DFT results

| compound | symmetry | experiment | functional | remark | result |
|---|---|---|---|---|---|
| trigonal LaPdCrO6 | P-31c, No. 163 | - | r²SCAN | - | Curie transition temperature 20 K; MFA critical temperature Tc 26 K; Curie–Weiss θ 26 K; magnon band width 19 meV; spin-wave stiffness 60 meV Å²; exchange constant A 0.21 pJ/m |
| rhombohedral Cs2NaMo3F12 | R-3m, No. 166 | - | r²SCAN+U | - | Curie transition temperature 3.4 K; MFA critical temperature Tc 6.3 K; Curie–Weiss θ 6.3 K; magnon band width 1.6 meV; spin-wave stiffness 2.0 meV Å²; exchange constant A 0.02 pJ/m |
| rhombohedral NiIrF6 | R-3, No. 148 | - | r²SCAN+U | - | Curie transition temperature 41 K; MFA critical temperature Tc 53 K; Curie–Weiss θ 48 K; magnon band width 35 meV; spin-wave stiffness 52 meV Å²; exchange constant A 0.64 pJ/m |
| hexagonal Nb6FeGa2 | P-62m, No. 189 | - | r²SCAN | - | Curie transition temperature 99 K; MFA critical temperature Tc 142 K; Curie–Weiss θ 142 K; magnon band width 145 meV |
| monoclinic Na2CdRh2O6 | C2/m, No. 12 | - | r²SCAN | - | Curie transition temperature 176 K; MFA critical temperature Tc 348 K; Curie–Weiss θ 348 K; magnon band width 348 meV |
| monoclinic VH2P3O10 | P2_1/c, No. 14 | - | r²SCAN+U | - | Curie transition temperature 1.7 K; MFA critical temperature Tc 2.8 K; Curie–Weiss θ 2.8 K; magnon band width 1.5 meV; spin-wave stiffness 2.8 meV Å²; exchange constant A 0.01 pJ/m |
| rhombohedral Co2Te3 | R-3c, No. 167 | - | r²SCAN | - | Curie transition temperature 384 K; MFA critical temperature Tc 483 K; Curie–Weiss θ 483 K; magnon band width 511 meV |
| tetragonal Cr5Rh | P4/mmm, No. 123 | - | r²SCAN | may be wrong, to judge by measurements | Curie transition temperature 2800 K; MFA critical temperature Tc 4150 K; Curie–Weiss θ -5310 K; magnon band width 932 meV |
| hexagonal Rb3MnH8 | P6_3mc, No. 186 | - | r²SCAN | - | Curie transition temperature 9.2 K; MFA critical temperature Tc 13 K; Curie–Weiss θ 13 K; magnon band width 6.5 meV; spin-wave stiffness 18 meV Å²; exchange constant A 0.08 pJ/m |
| cubic YNi4Ag | F-43m, No. 216 | - | r²SCAN | - | Curie transition temperature 191 K; MFA critical temperature Tc 250 K; Curie–Weiss θ 250 K; magnon band width 548 meV |
| Ba2LaPdO6 | Fm-3m | - | r²SCAN | - | Curie transition temperature 171 K; MFA critical temperature Tc 214 K; Curie–Weiss θ 214 K; magnon band width 148 meV |
| RbKMnO4 | Pnma | - | r²SCAN+U | - | Curie transition temperature 3.3 K; MFA critical temperature Tc 5.4 K; Curie–Weiss θ 5.4 K; magnon band width 7.6 meV; spin-wave stiffness 6.0 meV Å²; exchange constant A 0.02 pJ/m |
| trigonal AgNiCrF6 | P-31c, No. 163 | - | r²SCAN+U | - | Curie transition temperature 1.5 K; MFA critical temperature Tc 2.6 K; Curie–Weiss θ -2.1 K; magnon band width 0.58 meV; spin-wave stiffness 3.9 meV Å²; exchange constant A 0.01 pJ/m |
| rhombohedral platinum trifluoride | R-3, No. 148 | Curie temperature 16 K (LiSbF6 type, magnetization), Curie-Weiss temperature 18 K (LiSbF6 type) | r²SCAN | - | Curie transition temperature 48 K; MFA critical temperature Tc 56 K; Curie–Weiss θ 56 K; magnon band width 25 meV; spin-wave stiffness 97 meV Å²; exchange constant A 0.73 pJ/m |
| monoclinic Cr(Se2O5)(SeO4) | Cc, No. 9 | - | r²SCAN | - | Curie transition temperature 12 K; MFA critical temperature Tc 16 K; Curie–Weiss θ 16 K; magnon band width 7.0 meV; spin-wave stiffness 24 meV Å²; exchange constant A 0.10 pJ/m |
| Ti4Mn3Pt | Pmmm | - | r²SCAN | - | Curie transition temperature 521 K; MFA critical temperature Tc 622 K; Curie–Weiss θ 619 K |